First-principles data

Hf$_{2}$TaNbCr$_{2}$N$_{6}$ (C2, monoclinic) | HSE (remark: doubtful) | ΔH$_{mix}$ relative to HfNbCrN$_{3}$ (C2/m) and HfTaCrN$_{3}$ (C2/m) -7.647 meV per atom
ZrRu4Ga3 (R-3m) | r²SCAN | E$_{form}$ -0.49 eV/atom
Hf$_{2}$ZrTi$_{3}$N$_{6}$ (C2/m, monoclinic), -0.8% uniaxial strain along [100] | HSE | DOS within ~0.4 eV of E$_{F}$ 0.314 states/eV per atom | strain energy 0.756 meV per atom | σ$_{uniaxial}$ (tensile > 0) -3.252 GPa
half-Heusler ScRhTe | GW (G0W0@r2SCAN) | renormalisation factor Z at the valence-band maximum 0.75 | QP renormalization factor Z$_{CBM}$ 0.79
LaCu$_{2}$Ga (P6$_{3}$/mmc, hexagonal) | r²SCAN | number of 5d electrons per lanthanum atom in filled states 2.2 | E$_{F}$-referenced center of mass of the occupied La 5d partial DOS -2.03 eV | number of 4f electrons per lanthanum atom in filled states 0.2 | E$_{F}$-referenced center of mass of the occupied La 4f partial DOS -1.82 eV | number of 3d electrons per copper atom in filled states 9.7 | E$_{F}$-referenced center of mass of the occupied Cu 3d partial DOS -3.37 eV
Zr6CN2 (P-31m), (10-10) surface, 14.7 Å film | SOGGA | DOS within ~0.2 eV of E$_{F}$ 0.965 states/eV per atom
Ba$_{2}$Au$_{3}$Zn$_{2}$ (Cmcm, orthorhombic) | r²SCAN | shortest Au–Zn bond length 2.67 Å | shortest Ba–Au bond length 3.32 Å
InAl$_{4}$Sb$_{5}$ (Imm2, orthorhombic), Al vacancy, site 4d at 0 0.4 1.0, in the growth that favours it most | r2SCAN+rVV10 with HSE06 band edges (remark: further charges may be stable) | energy of defect formation with the Fermi level at the gap centre 1.78 eV
V$_{5}$WMo$_{6}$ (Immm, orthorhombic) | r²SCAN | g(E$_{F}$) 0.53 per eV per atom
Ag$_{3}$Sb$_{4}$F$_{24}$ (I$\bar{4}$3d, cubic) | r²SCAN | D(E$_{F}$) with spin-orbit interaction 0.39 per eV per atom
YbYHf$_{2}$Si$_{8}$C$_{3}$N$_{11}$ (P1, triclinic) | r²SCAN | bulk elastic modulus 200 GPa
KLi4NbO5 (P-1) | r²SCAN | hole effective mass m$_{h}$* at 3° from [100] 1.3 m₀ | hole mass 15° off the (010) normal 19 m₀
SrNb$_{2}$V$_{2}$O$_{11}$ (Cm, monoclinic) | r²SCAN | D$_{calc}$ 3.86 g/cm³
amorphous Si58La34Ti8 oxide | r²SCAN (remark: a learned potential made the glass) | formation energy E$_{f}$ -3.234 eV/atom
interface between Cu(111) and orthorhombic perovskite-structured CaZrO$_{3}$(001) | r2SCAN+rVV10 with HSE06 band edges | electron Schottky barrier 1.87 eV
NaAsBr4 (C2/c) | r2SCAN+rVV10 | energy above the convex hull 37 meV per atom | atomization energy per atom 2.57 eV/atom | D$_{calc}$ 3.92 g/cm³
Ti$_{2}$MnFe (P4/mmm, tetragonal), P4/mmm order with 33% unlike pairs | r²SCAN (remark: doubtful) | V/N 13.1 A^3/atom
CoNiGe (Pnma, orthorhombic) | r²SCAN | C11 285 GPa | C12 114 GPa | C13 117 GPa | C22 302 GPa | C23 152 GPa | C33 288 GPa
Fm-3m YSe(100) on I4/mcm Fe2B(101) | r2SCAN+rVV10 | work of separation per unit area 1.99 J/m^2 | minimum distance across the interface d$_{min}$ 2.59 Å | ΔΦ (YSe relative to Fe$_{2}$B) -1.55 eV
Co$_{2}$SbAsS$_{2}$ (P2$_{1}$, monoclinic), +3% uniaxial strain along [001], other dimensions held | r²SCAN | lowest Γ-point phonon frequency excluding acoustic modes (imaginary reported as negative) 125.8 1/cm
Ra$_{2}$H$_{2}$Te (I4/mmm, tetragonal) | r2SCAN+rVV10 shifted to the HSE06 gap | computed absorption onset relative to the band gap 0.14 eV | direct optical absorption onset E$_{onset}$ at 10 μm⁻¹ 3.46 eV | direct-transition absorption coefficient α(589 nm) 0.00 per μm | ideal PCE at 0.5 μm absorber thickness (direct transitions only) 7.5 %
orthorhombic perovskite CaVO$_{3}$, XPS Ca 2p3/2 signal | r2SCAN+U | VBM-referenced binding energy (BE) 347.06 eV
Tl$_{5}$Nb$_{2}$S$_{4}$Cl$_{9}$ (Immm, orthorhombic) | r2SCAN+rVV10 | bulk elastic modulus 26 GPa
Cs$_{2}$CrCl$_{4}$(101) (I4/mmm, tetragonal), top layer half a plane of Cl, then Cs | r2SCAN+rVV10 | local magnetic moment of the topmost Cr atoms 3.42 μB